When ClH2Pu (space group R-3m) is calculated with r2SCAN+rVV10, the average electron effective mass is 24.00 m_e.
We ran r²SCAN on AlHfRu2 (space group Fm-3m) (remark: metallic, and in good metals electrons carry most of the heat) and found that its K/G is 2.40, its v_l is 5.41 km/s, its transverse speed of sound is 2.80 km/s, its Debye velocity is 3.14 km/s, its Debye temperature θ_D is 378 K and its κ_L,min is 1.0 W m⁻¹ K⁻¹.
We ran r²SCAN on Ag4F3 (space group Amm2) and found that its C11 is 89.9 GPa, its C12 is 82.5 GPa, its C13 is 56.8 GPa, its C22 is 106 GPa, its C23 is 60.0 GPa and its C33 is 73.7 GPa.
We ran r²SCAN on NPr3S3 (space group Pnma) and found that its shear modulus μ is 31.0 GPa, its Young's modulus (Y) is 78.6 GPa, its Poisson ratio is 0.27, its density is 5.30 g/cc, its hydrostatic bulk modulus is 52.6 GPa and its universal anisotropy index (5G_V/G_R + K_V/K_R − 6) is 0.47.
We ran SevenNet-l3i5 (machine-learned potential) on B2InN3 (space group P3m1) (remark: without LO-TO splitting) and found that its highest phonon wavenumber at q = 0 (without LO–TO splitting) is 1212 cm-1.
When BaSr2CaS4 (space group Cmmm) (-3% biaxial strain in the (001) plane, other dimensions held) is calculated with r²SCAN (remark: doubtful), the average electron effective mass is 0.41 m_e.
When HI2Y (space group P6_3/mmc) is calculated with optB88-vdW, the lowest optical-branch frequency at the BZ center (negative for an imaginary mode) is 19.12 cm-1.
When mobile electrons in Al2F2K2O3 (space group C2/m) is calculated with HSE06 + spin-orbit coupling, the peak thermoelectric power factor per relaxation time at 300 K is 2.9 ×10¹⁰ W/(m K² s), the peak thermoelectric power factor per relaxation time at 600 K is 8.2 ×10¹⁰ W/(m K² s) and the peak thermoelectric power factor per relaxation time at 900 K is 15 ×10¹⁰ W/(m K² s).